r2SCAN+rVV10 predicts that glassy Ta-Al-Ti-O (cation ratio Ta:Al:Ti = 38:36:26) (remark: a learned potential made the glass) has a vibrational contribution to the entropy at 300 K of 2.08 k_B per atom and an E$_{ZPE}$ of 78.8 meV atom⁻¹.
r2SCAN+rVV10 predicts that glassy Al-Si-P-O (cation ratio Al:Si:P = 55:26:19) (remark: a learned potential made the glass) has a vibrational contribution to the entropy at 300 K of 1.67 k_B per atom and an E$_{ZPE}$ of 99.1 meV atom⁻¹.
r2SCAN+rVV10 gives amorphous Zn46Sn23Ge17W14 oxide (remark: a learned potential made the glass) a vibrational contribution to the entropy at 300 K of 2.56 k_B per atom and an E$_{ZPE}$ of 68.2 meV atom⁻¹.
r2SCAN+rVV10 gives glassy Si-Al-Ti-O (cation ratio Si:Al:Ti = 50:40:10) (remark: a learned potential made the glass) a vibrational contribution to the entropy at 300 K of 1.72 k_B per atom and an E$_{ZPE}$ of 96.6 meV atom⁻¹.
r2SCAN+rVV10 gives glassy Nb-Hf-La-O (cation ratio Nb:Hf:La = 50:25:25) (remark: a learned potential made the glass) a vibrational contribution to the entropy at 300 K of 2.53 k_B per atom and an E$_{ZPE}$ of 66.7 meV atom⁻¹.
r2SCAN+rVV10 gives glassy C:H (28 at.% H, 2.044 g/cm3) (remark: a learned potential made the glass) a vibrational contribution to the entropy at 300 K of 0.635 k_B per atom and an E$_{ZPE}$ of 206 meV atom⁻¹.
r²SCAN gives melt-quenched amorphous Fe-Zr-Si-Cu (15 at.% Zr, 12 at.% Si and 6 at.% Cu, balance Fe) (remark: a learned potential made the glass; some cells are partly ordered) a vibrational contribution to the entropy at 300 K of 3.63 k_B per atom and an E$_{ZPE}$ of 36.8 meV atom⁻¹.
r²SCAN gives melt-quenched amorphous Ni$_4$P (remark: a learned potential made the glass) a vibrational contribution to the entropy at 300 K of 3.44 k_B per atom and an E$_{ZPE}$ of 40.4 meV atom⁻¹.
r2SCAN+rVV10 gives amorphous Ge21S79 (remark: a learned potential made the glass) a vibrational contribution to the entropy at 300 K of 3.74 k_B per atom and an E$_{ZPE}$ of 43.5 meV atom⁻¹.
r²SCAN gives amorphous Fe57B23Ta20 (remark: a learned potential made the glass) a vibrational contribution to the entropy at 300 K of 3.22 k_B per atom and an E$_{ZPE}$ of 48.2 meV atom⁻¹.
r2SCAN+rVV10 gives glassy S-Ge-Si (21 at.% Ge and 18 at.% Si, balance S) (remark: a learned potential made the glass) a vibrational contribution to the entropy at 300 K of 3.46 k_B per atom and an E$_{ZPE}$ of 47.5 meV atom⁻¹.
r²SCAN predicts that melt-quenched amorphous Fe-Co-B-Al (31 at.% Co, 20 at.% B and 10 at.% Al, balance Fe) (remark: a learned potential made the glass) has a vibrational contribution to the entropy at 300 K of 2.86 k_B per atom and an E$_{ZPE}$ of 51.3 meV atom⁻¹.
r2SCAN+rVV10 predicts that amorphous Hf67Nb33 oxide (remark: a learned potential made the glass) has a vibrational contribution to the entropy at 300 K of 2.39 k_B per atom and an E$_{ZPE}$ of 69.4 meV atom⁻¹.
r²SCAN gives melt-quenched amorphous Fe-B-Ti (19 at.% B and 9 at.% Ti, balance Fe) (remark: a learned potential made the glass) a vibrational contribution to the entropy at 300 K of 3.07 k_B per atom and an E$_{ZPE}$ of 47.7 meV atom⁻¹.
r2SCAN+rVV10 gives glassy Si$_{0.293}$C$_{0.397}$N$_{0.31}$:H (42 at.% H, 2.080 g/cm3) (remark: a learned potential made the glass) a vibrational contribution to the entropy at 300 K of 0.963 k_B per atom and an E$_{ZPE}$ of 198 meV atom⁻¹.
r2SCAN+rVV10 gives amorphous Hf82Sc18 oxide (remark: a learned potential made the glass) a vibrational contribution to the entropy at 300 K of 2.42 k_B per atom and an E$_{ZPE}$ of 67.4 meV atom⁻¹.
r2SCAN+rVV10 gives glassy Si-B-P-Zn-O (cation ratio Si:B:P:Zn = 52:24:17:7) (remark: a learned potential made the glass) a vibrational contribution to the entropy at 300 K of 1.77 k_B per atom and an E$_{ZPE}$ of 108 meV atom⁻¹.
r2SCAN+rVV10 predicts that glassy B-Zn-Si-O (cation ratio B:Zn:Si = 42:40:18) (remark: a learned potential made the glass) has a vibrational contribution to the entropy at 300 K of 1.96 k_B per atom and an E$_{ZPE}$ of 100 meV atom⁻¹.
r2SCAN+rVV10 predicts that glassy Se-S-Sb (31 at.% S and 15 at.% Sb, balance Se) (remark: a learned potential made the glass) has a vibrational contribution to the entropy at 300 K of 4.93 k_B per atom and an E$_{ZPE}$ of 28.6 meV atom⁻¹.
r2SCAN+rVV10 predicts that amorphous Zr51Si35Hf14 oxide (remark: a learned potential made the glass) has a vibrational contribution to the entropy at 300 K of 2.09 k_B per atom and an E$_{ZPE}$ of 80.5 meV atom⁻¹.
r2SCAN+rVV10 gives amorphous Sb22Ge14Se64 (remark: a learned potential made the glass) a vibrational contribution to the entropy at 300 K of 5.14 k_B per atom and an E$_{ZPE}$ of 25.1 meV atom⁻¹.
r2SCAN+rVV10 gives glassy Se-As-Ga (33 at.% As and 12 at.% Ga, balance Se) (remark: a learned potential made the glass) a vibrational contribution to the entropy at 300 K of 4.87 k_B per atom and an E$_{ZPE}$ of 26.9 meV atom⁻¹.
r2SCAN+rVV10 predicts that amorphous Si8Se78Te14 (remark: a learned potential made the glass) has a vibrational contribution to the entropy at 300 K of 5.27 k_B per atom and an E$_{ZPE}$ of 26.4 meV atom⁻¹.
r2SCAN+rVV10 predicts that glassy Sb-Te-Ge (31 at.% Te and 26 at.% Ge, balance Sb) (remark: a learned potential made the glass) has a vibrational contribution to the entropy at 300 K of 5.58 k_B per atom and an E$_{ZPE}$ of 20.3 meV atom⁻¹.
r2SCAN+rVV10 predicts that glassy Te-Se-Ge-As (28 at.% Se, 25 at.% Ge and 14 at.% As, balance Te) (remark: a learned potential made the glass) has a vibrational contribution to the entropy at 300 K of 5.22 k_B per atom and an E$_{ZPE}$ of 24.4 meV atom⁻¹.
r2SCAN+rVV10 predicts that glassy Te-Se-P (46 at.% Se and 5 at.% P, balance Te) (remark: a learned potential made the glass) has a vibrational contribution to the entropy at 300 K of 5.70 k_B per atom and an E$_{ZPE}$ of 21.3 meV atom⁻¹.
r2SCAN+rVV10 gives amorphous Hf61Zr21La18 oxide (remark: a learned potential made the glass) a vibrational contribution to the entropy at 300 K of 2.55 k_B per atom and an E$_{ZPE}$ of 64.5 meV atom⁻¹.
r2SCAN+rVV10 gives glassy Si-Ca-La-O (cation ratio Si:Ca:La = 54:35:11) (remark: a learned potential made the glass) a vibrational contribution to the entropy at 300 K of 2.10 k_B per atom and an E$_{ZPE}$ of 85.3 meV atom⁻¹.
r2SCAN+rVV10 gives glassy Al$_{27.4}$Hf$_{5.1}$Si$_{3.5}$La$_{3.1}$O$_{56.6}$N$_{4.3}$ (remark: a learned potential made the glass) a vibrational contribution to the entropy at 300 K of 1.82 k_B per atom and an E$_{ZPE}$ of 86.4 meV atom⁻¹.
r2SCAN+rVV10 gives amorphous Hf73Ba27 oxynitride with 49% N (remark: a learned potential made the glass) a vibrational contribution to the entropy at 300 K of 2.90 k_B per atom and an E$_{ZPE}$ of 60.6 meV atom⁻¹.
r2SCAN+rVV10 gives glassy SiB$_{7.5}$N$_{1.5}$ (2.677 g/cm3) (remark: a learned potential made the glass) a vibrational contribution to the entropy at 300 K of 0.955 k_B per atom and an E$_{ZPE}$ of 121 meV atom⁻¹.
r2SCAN+rVV10 gives glassy Se-Ge-Sb (20 at.% Ge and 12 at.% Sb, balance Se) (remark: a learned potential made the glass) a vibrational contribution to the entropy at 300 K of 5.00 k_B per atom and an E$_{ZPE}$ of 26.6 meV atom⁻¹.